[DFT (PBEsol)] Ag1 Cl6 In1 Rb1 [C2], neutral point defect Heᵢ, 27-atom host supercell (remark: doubtful: the average over energy may be far from the value at the Fermi level itself, and can even change the other way): density of states within about 0.4 eV of the Fermi energy = 0.325 states/eV per atom
[DFT (r2SCAN)] As1 Cu3 S4 [P-43m]: density of states within about 0.4 eV of the Fermi energy = 0.344 states/eV per atom
[DFT (PBEsol)] Co2 Fe5 Ni5 [C2/m], [010], [001] shear strain component = +3.38%: density of states within about 0.4 eV of the Fermi energy = 0.982 states/eV per atom, spin polarisation near the Fermi level = -43.20 %, maximum local spin moment = 2.662 μ_B, strain energy per atom = 5.187 meV/atom, shear stress τ = 4.569 GPa
[DFT (PBEsol)] Mn6 Mo2 W1 [Fmmm]: density of states within about 0.4 eV of the Fermi energy = 1.485 states/eV per atom, spin polarisation near the Fermi level = 56.37 %, highest phonon frequency at q = 0 for the cell used in the calculation = 242.4 cm^-1, maximum local spin moment = 1.337 μ_B
[HSE12s] Ca2RuRh3Si4 [P-4m2]: density of states within about 0.4 eV of the Fermi energy = 0.296 states/eV per atom
[DFT (PBEsol)] Fe4 Mn3 [R3]: density of states within about 0.4 eV of the Fermi energy = 1.363 states/eV per atom, spin polarisation near the Fermi level = 40.34 %, maximum local spin moment = 2.091 μ_B
[mBEEF] Ba4GeP [Fddd], Si substituting for Ge, 1 in 4: density of states within about 0.4 eV of the Fermi energy = 0.503 states/eV per atom
[DFT (PBEsol)] Cu1 Ge4 Ir3 Sr2 [C222], point defect Al_Ge (site 1 of 3), 1 in every 12 substituted: density of states within about 0.4 eV of the Fermi energy = 0.565 states/eV per atom
[DFT (r2SCAN)] Hf1 Nb1 Se4 [P2/m]: density of states within about 0.4 eV of the Fermi energy = 0.436 states/eV per atom
[DFT (r2SCAN)] TiNi6Ge [P4/mmm]: density of states within about 0.4 eV of the Fermi energy = 0.595 states/eV per atom
[PBEsol+SOC] CuFe2S3 [Pnma] (remark: doubtful: the run may have ended in a false, metastable or unconverged electronic or spin state): density of states within about 0.4 eV of the Fermi energy = 0.696 states/eV per atom
[r2SCAN+D3(BJ)-ATM] Ba2 Ca1 O6 Ru1 [Fm-3m], point defect Cd_Ca, 1 in every 4 substituted (remark: not the ground state): density of states within about 0.4 eV of the Fermi energy = 0.339 states/eV per atom, spin polarisation near the Fermi level = 97.59 %, total spin moment ms of the cell = 8 μ_B, maximum local spin moment = 1.216 μ_B
[DFT-LDA] B1 C1 Sc6 Sn2 [Fm-3m]: density of states within about 0.4 eV of the Fermi energy = 0.353 states/eV per atom, G_Hill = 85.13 GPa, VRH-averaged elastic modulus E = 201.4 GPa, highest phonon frequency at q = 0 for the cell used in the calculation = 569.9 cm^-1, VRH Poisson's ratio = 0.183, longitudinal acoustic velocity (polycrystalline average) = 6.719 km/s
[hybrid DFT (HSE06)] Al4 Ni2 Ti1 Zn1 [I4/mmm], point defect Ta_Ti, 1 in every 4 substituted: density of states within about 0.4 eV of the Fermi energy = 0.279 states/eV per atom
[r2SCAN+rVV10] Zr2Co2Ni [Immm]: density of states within about 0.4 eV of the Fermi energy = 1.081 states/eV per atom
[DFT-LDA] KRuOCl4 [C2/m]: density of states within about 0.4 eV of the Fermi energy = 0.744 states/eV per atom, maximum local spin moment = 0.000 μ_B
[hybrid DFT (HSE06)] Ni9 Sb2 Ti1 [P4/mmm], neutral point defect Ti_Ni (site 4 of 4), 48-atom host supercell: density of states within about 0.4 eV of the Fermi energy = 0.447 states/eV per atom
[N12] Zr2Sn [I4/mcm], neutral Zr vacancy, 24-atom cell: density of states within about 0.4 eV of the Fermi energy = 0.725 states/eV per atom
[DFT (PBEsol)] Ge4 Hf1 Nb2 V4 Zr1 [I4mm]: density of states within about 0.4 eV of the Fermi energy = 0.500 states/eV per atom
[DFT (PBEsol)] Ni5 Si1 [Cmmm], non-spin-polarized: density of states within about 0.4 eV of the Fermi energy = 1.212 states/eV per atom, ΔE relative to the ferromagnetic (FM) start = 0.19 meV per Ni atom
[HISS] Al1 Co3 V2 [P4/mmm]: density of states within about 0.4 eV of the Fermi energy = 0.292 states/eV per atom, spin polarisation near the Fermi level = 2.23 %, maximum local spin moment = 1.873 μ_B
[AM05] ScAgAl [P-62c]: density of states within about 0.4 eV of the Fermi energy = 0.525 states/eV per atom
[r2SCAN+SOC] Al1 Au2 Zn2 [P2/c], neutral point defect V_Zn (12-fold site), 30-atom host supercell: density of states within about 0.4 eV of the Fermi energy = 0.307 states/eV per atom
[MS0] Al3 Nb2 Pd1 [P6₃/mmc], point defect Ti_Nb, 1 in every 12 substituted: density of states within about 0.4 eV of the Fermi energy = 0.464 states/eV per atom
[DFT (r2SCAN)] Ga1 Mg4 Pb1 [P4/mmm]: density of states within about 0.4 eV of the Fermi energy = 0.337 states/eV per atom
[DFT (r2SCAN)] Sc3Rh2In4 [P-6], Cd substituting for In (12-fold site), 1 in 12: density of states within about 0.4 eV of the Fermi energy = 0.519 states/eV per atom
[DFT (r2SCAN)] Al2 Cu1 O4 [I4₁/amd], point defect Au_Cu, 1 in every 4 substituted (remark: doubtful: the run may have ended in a false, metastable or unconverged electronic or spin state): density of states within about 0.4 eV of the Fermi energy = 0.275 states/eV per atom, spin polarisation near the Fermi level = -37.66 %, total spin moment ms of the cell = 2.901 μ_B, maximum local spin moment = 0.676 μ_B
[DFT (r2SCAN)] Cu3SbSe4 [I-42m], Ga substituting for Cu (site 2 of 2), 1 in 12: density of states within about 0.4 eV of the Fermi energy = 0.371 states/eV per atom
[DFT (r2SCAN)] Ag4Mn3Te8 [R-3m], Cr substituting for Mn, 1 in 6: density of states within about 0.4 eV of the Fermi energy = 0.473 states/eV per atom, spin polarisation near the Fermi level = 40.30 %, total spin moment ms of the cell = 20.76 μ_B, maximum local spin moment = 4.121 μ_B
[hybrid DFT (HSE06)] Mg2 Pd1 Sr1 [Cmcm]: density of states within about 0.4 eV of the Fermi energy = 0.471 states/eV per atom
[DFT (r2SCAN)] MnFe8Ni3 [Pmmm], at 10 GPa: density of states within about 0.4 eV of the Fermi energy = 0.635 states/eV per atom, spin polarisation near the Fermi level = -54.46 %, maximum local spin moment = 3.412 μ_B
[MS-PBEl] A15 Cr₃Rh: density of states within about 0.4 eV of the Fermi energy = 1.390 states/eV per atom